Computed values

| Compound | Symmetry | Functional | Result |
|---|---|---|---|
| Sr2CuF6 | Cmce | HSE | sizes of the largest moments within atomic spheres (Cu) 0.81 μB |
| Ce1 Cl5 Na2 | Cmcm, #63 | HSE | sizes of the largest moments within atomic spheres (Ce) 0.98 μB |
| N8 Ru3 Sr8 | C2/m, #12 | HSE | sizes of the largest moments within atomic spheres (Ru) 0.42 μB; sizes of the largest moments within atomic spheres (N) 0.14 μB |
| pseudobrookite-type cobalt dititanate | - | HSE | sizes of the largest moments within atomic spheres (Co) 2.56 μB |
| Cl1 Fe1 O7 Te3 | P21/c, #14 | HSE | sizes of the largest moments within atomic spheres (Fe) 3.88 μB; sizes of the largest moments within atomic spheres (O) 0.16 μB |
| Ca4 Fe9 O17 | P1, #1 | HSE | sizes of the largest moments within atomic spheres (Fe) 4.02 μB; sizes of the largest moments within atomic spheres (O) 0.28 μB |
| Cr1 Ge1 O6 W1 | P42nm, #102 | HSE | sizes of the largest moments within atomic spheres (Cr) 2.44 μB; sizes of the largest moments within atomic spheres (W) 0.43 μB |
| Na2LiMnF6 | P21/c | HSE | sizes of the largest moments within atomic spheres (Mn) 3.29 μB |
| Ba1 K2 O5 Os1 | Immm, #71 | HSE | sizes of the largest moments within atomic spheres (Os) 0.84 μB |
| Cl9 Li1 Mn2 Rb3 | P-3m1, #164 | HSE | sizes of the largest moments within atomic spheres (Mn) 4.19 μB |
| La3AgMn4O12 | P2 | HSE | sizes of the largest moments within atomic spheres (Mn) 3.12 μB |
| I4 Sc1 Y1 | P2/m, #10 | HSE | sizes of the largest moments within atomic spheres (Sc) 0.66 μB |
| C2 Cs2 Cu1 O6 | Fdd2, #43 | HSE | sizes of the largest moments within atomic spheres (Cu) 0.74 μB |
| Cl9 Ge1 Mn2 Rb3 | P-3m1, #164 | HSE | sizes of the largest moments within atomic spheres (Mn) 4.45 μB |
| Sr3Al2ZrO9 | P-3m1 | HSE | sizes of the largest moments within atomic spheres (O) 0.38 μB |
| Ir1 La3 O7 | Cmcm, #63 | HSE | sizes of the largest moments within atomic spheres (Ir) 0.91 μB; sizes of the largest moments within atomic spheres (O) 0.13 μB |
| Cd1 Cu1 O6 Se2 | P21/c, #14 | HSE | sizes of the largest moments within atomic spheres (Cu) 0.75 μB |
| Au1 F6 Ni1 | C2/c, #15 | HSE | sizes of the largest moments within atomic spheres (Ni) 1.69 μB; sizes of the largest moments within atomic spheres (Au) 0.39 μB; sizes of the largest moments within atomic spheres (F) 0.16 μB |
| O6 Pd1 Sr2 Y1 | Fm-3m, #225 | HSE | sizes of the largest moments within atomic spheres (Pd) 0.32 μB; sizes of the largest moments within atomic spheres (O) 0.10 μB |
| Cd1 Co2 F8 Zn1 | Cmmm, #65 | HSE | sizes of the largest moments within atomic spheres (Co) 2.65 μB |
| Br8 K1 Tl1 V2 | R-3, #148 | HSE | sizes of the largest moments within atomic spheres (V) 1.75 μB |
| CuMn5Br12 | C2/m | HSE | sizes of the largest moments within atomic spheres (Mn) 4.55 μB; sizes of the largest moments within atomic spheres (Cu) 0.61 μB; sizes of the largest moments within atomic spheres (Br) 0.12 μB |
| RbAcVS4 | P21/m | HSE | sizes of the largest moments within atomic spheres (V) 0.88 μB |
| Ba1 Co1 O2 | P3121, #152 | HSE | sizes of the largest moments within atomic spheres (Co) 2.40 μB |